r²SCAN run on ScMn4Al8 in I4/mmm, tetragonal finished: elastic shear modulus = 84.5 GPa, Young's modulus = 197 GPa, Poisson's coefficient ν = 0.17, crystal density = 4.10 g/cm3, bulk modulus under hydrostatic loading = 98.5 GPa, universal anisotropic index = 0.10
r²SCAN run on Tc3P in I-42m, tetragonal finished: elastic shear modulus = 99.1 GPa, Young's modulus = 265 GPa, Poisson's coefficient ν = 0.34, crystal density = 9.95 g/cm3, bulk modulus under hydrostatic loading = 272 GPa, universal anisotropic index = 0.23
r²SCAN run on Y3Al5 in Cmcm, orthorhombic finished: elastic shear modulus = 31.5 GPa, Young's modulus = 82.2 GPa, Poisson's coefficient ν = 0.31, crystal density = 3.78 g/cm3, bulk modulus under hydrostatic loading = 70.7 GPa, universal anisotropic index = 0.60
r²SCAN+U run on Cr2O(PO4) in C2/c, monoclinic finished: elastic shear modulus = 80.2 GPa, Young's modulus = 207 GPa, Poisson's coefficient ν = 0.29, crystal density = 3.99 g/cm3, bulk modulus under hydrostatic loading = 158 GPa, universal anisotropic index = 0.37